r²SCAN+U run on Sr2AlWO6 (I4/mmm, tetragonal) finished: mass density = 6.84 g/cm³, decomposition energy (negative if stable) = 8 meV atom⁻¹
r²SCAN+rVV10 run on LaTeCl (P4/nmm, tetragonal) finished: mass density = 5.89 g/cm³, decomposition energy (negative if stable) = -40 meV atom⁻¹, crystal binding energy relative to isolated atoms = 5.05 eV per atom
r²SCAN run on cadmium hydroxyfluoride (Pmn2_1, orthorhombic) finished: mass density = 5.36 g/cm³, decomposition energy (negative if stable) = 9 meV atom⁻¹, crystal binding energy relative to isolated atoms = 3.47 eV per atom
r²SCAN run on CeThN2Te (Cmmm, orthorhombic) finished: mass density = 8.20 g/cm³, decomposition energy (negative if stable) = 3 meV atom⁻¹, crystal binding energy relative to isolated atoms = 6.29 eV per atom
r²SCAN+rVV10 run on Ta2SiTe2 (R3m, rhombohedral) finished: mass density = 9.59 g/cm³, decomposition energy (negative if stable) = 287 meV atom⁻¹, crystal binding energy relative to isolated atoms = 5.55 eV per atom, density of states at the Fermi level = 0.44 per eV per atom
r²SCAN run on Ag2ZnSiO4 (Pc, monoclinic) finished: mass density = 5.97 g/cm³, decomposition energy (negative if stable) = 15 meV atom⁻¹, crystal binding energy relative to isolated atoms = 4.51 eV per atom
r²SCAN+rVV10 run on NaLiBe2N2 (P2/c) finished: mass density = 1.65 g/cm³, decomposition energy (negative if stable) = 729 meV atom⁻¹, crystal binding energy relative to isolated atoms = 3.52 eV per atom, density of states at the Fermi level = 0.08 per eV per atom
r²SCAN run on TaRhSn (F-43m, cubic) finished: mass density = 11.47 g/cm³, decomposition energy (negative if stable) = -109 meV atom⁻¹, crystal binding energy relative to isolated atoms = 6.03 eV per atom
PBE run on PaRuSbAs (P4/nmm, tetragonal) finished: mass density = 10.54 g/cm³, decomposition energy (negative if stable) = 8 meV atom⁻¹, crystal binding energy relative to isolated atoms = 5.51 eV per atom, density of states at the Fermi level = 0.60 per eV per atom
r²SCAN+U+rVV10 run on Rb2CoCl6 (Fm-3m, cubic) finished: mass density = 3.26 g/cm³, decomposition energy (negative if stable) = 97 meV atom⁻¹, density of states at the Fermi level = 0.71 per eV per atom
r²SCAN+rVV10 run on CaTaO3(OH) (Cm) finished: mass density = 5.41 g/cm³, decomposition energy (negative if stable) = 54 meV atom⁻¹, crystal binding energy relative to isolated atoms = 6.29 eV per atom
r²SCAN run on USc2Zr2Pt5 (Cmcm, orthorhombic) finished: mass density = 12.54 g/cm³, decomposition energy (negative if stable) = 27 meV atom⁻¹, crystal binding energy relative to isolated atoms = 6.48 eV per atom, density of states at the Fermi level = 0.71 per eV per atom